crystal	space group	theory	result
N5Zr4	C2/m	DFT-r2SCAN	superconducting gap 1.2 meV; gap spread 72 %; London penetration depth 92 nm; coherence length 41 nm; Sommerfeld coefficient with phonon enhancement 8.2 mJ/(K² mol of formula units); states of both spins at Fermi level 0.23 per eV per atom
AsPSn2Sr2	P4mm	PBEsol + spin-orbit coupling	superconducting gap 0.086 meV; London penetration depth 60 nm; coherence length 1300 nm; Sommerfeld coefficient with phonon enhancement 5.9 mJ/(K² mol of formula units); states of both spins at Fermi level 0.28 per eV per atom; plasma energy 4.0 eV
YCu	Pm-3m	DFT-r2SCAN	superconducting gap 0.044 meV; London penetration depth 44 nm; coherence length 2200 nm; Sommerfeld coefficient with phonon enhancement 3.6 mJ/(K² mol of formula units); states of both spins at Fermi level 0.53 per eV per atom; plasma energy 5.4 eV
AuCu3-type In3Y	Pm-3m	DFT-r2SCAN	superconducting gap 0.15 meV; London penetration depth 37 nm; coherence length 830 nm; Sommerfeld coefficient with phonon enhancement 7.4 mJ/(K² mol of formula units); states of both spins at Fermi level 0.52 per eV per atom; plasma energy 6.6 eV